* orthorhombic LaAuOS [Cmme, orthorhombic]: vdW-DF2 transverse elastic wave velocity in the polycrystal 1.888 km s⁻¹, Θ_D (elastic) 227.3 K
* AgTlSnCl3F3 [P1]: PBEsol transverse elastic wave velocity in the polycrystal 0.924 km s⁻¹, Θ_D (elastic) 107.0 K
* triclinic BaSr2Ga3 [P-1, triclinic]: PBEsol transverse elastic wave velocity in the polycrystal 1.798 km s⁻¹, Θ_D (elastic) 183.0 K
* orthorhombic Lu2SSe2 [Immm, orthorhombic]: r²SCAN transverse elastic wave velocity in the polycrystal 2.263 km s⁻¹, Θ_D (elastic) 251.8 K
* tetragonal Co4Pt5 [I4/mmm, tetragonal]: PBEsol transverse elastic wave velocity in the polycrystal 2.497 km s⁻¹, Θ_D (elastic) 351.8 K
* triclinic Au2SbAsS4 [P1, triclinic]: r²SCAN transverse elastic wave velocity in the polycrystal 1.329 km s⁻¹, Θ_D (elastic) 148.5 K
* tetragonal ordered Ag5ZnAs0.5P0.5 [I4/mmm, tetragonal]: PET-OMat-S (machine-learned potential) transverse elastic wave velocity in the polycrystal 1.490 km s⁻¹, Θ_D (elastic) 189.8 K
* SiGe3C6 [Cm]: MACE-MPA-0 (machine-learned potential) transverse elastic wave velocity in the polycrystal 4.461 km s⁻¹, Θ_D (elastic) 667.6 K
* monoclinic ordered AgSnSi1.5Ge0.5Te4 [C2/m, monoclinic]: SevenNet-l3i5 (machine-learned potential) transverse elastic wave velocity in the polycrystal 1.919 km s⁻¹, Θ_D (elastic) 211.8 K
* tetragonal Fe7Ir [P4/mmm, tetragonal]: PBEsol transverse elastic wave velocity in the polycrystal 3.064 km s⁻¹, Θ_D (elastic) 450.5 K
* monoclinic Ca4Ir2PdPtZn2 [Cm, monoclinic]: PET-OMAD-S (machine-learned potential) transverse elastic wave velocity in the polycrystal 2.144 km s⁻¹, Θ_D (elastic) 263.0 K
* orthorhombic UCo2Ni2In [C2221, orthorhombic]: SevenNet-0 (machine-learned potential) transverse elastic wave velocity in the polycrystal 1.508 km s⁻¹, Θ_D (elastic) 210.2 K
* orthorhombic ordered Al0.75In0.25P0.5As0.5 [Pmm2, orthorhombic]: PBEsol transverse elastic wave velocity in the polycrystal 3.214 km s⁻¹, Θ_D (elastic) 375.9 K
* hexagonal InGaAlP3 [P63mc, hexagonal]: PBEsol transverse elastic wave velocity in the polycrystal 3.255 km s⁻¹, Θ_D (elastic) 385.6 K
* tetragonal ordered Hf4GaSi0.5Ge0.5 [P422, tetragonal]: SevenNet-0 (machine-learned potential) transverse elastic wave velocity in the polycrystal 1.710 km s⁻¹, Θ_D (elastic) 213.3 K
* hexagonal LuInGa [P-6m2, hexagonal]: HSE06 transverse elastic wave velocity in the polycrystal 1.850 km s⁻¹, Θ_D (elastic) 219.9 K
* orthorhombic In2AlAs2N [Imm2, orthorhombic]: PBEsol transverse elastic wave velocity in the polycrystal 2.328 km s⁻¹, Θ_D (elastic) 281.7 K
* orthorhombic ordered Ba0.25Sr0.5Ca0.25O [Cmmm, orthorhombic]: MACE-MPA-0 (machine-learned potential) transverse elastic wave velocity in the polycrystal 3.240 km s⁻¹, Θ_D (elastic) 410.8 K
* orthorhombic ordered In0.25Al0.75P0.5Sb0.5 [Amm2, orthorhombic]: LDA transverse elastic wave velocity in the polycrystal 2.848 km s⁻¹, Θ_D (elastic) 322.9 K
* Y2RhGe [Amm2]: PBEsol transverse elastic wave velocity in the polycrystal 2.197 km s⁻¹, Θ_D (elastic) 264.2 K
* monoclinic ordered Sn0.75Ge0.25S1.5Se0.25Te0.25 [Cm, monoclinic]: PET-OMat-S (machine-learned potential) transverse elastic wave velocity in the polycrystal 2.242 km s⁻¹, Θ_D (elastic) 253.7 K
* rhombohedral ordered ZnSn0.5Ge0.5O3 [R3, rhombohedral]: SevenNet-l3i5+D3(BJ) (machine-learned potential) transverse elastic wave velocity in the polycrystal 3.560 km s⁻¹, Θ_D (elastic) 538.6 K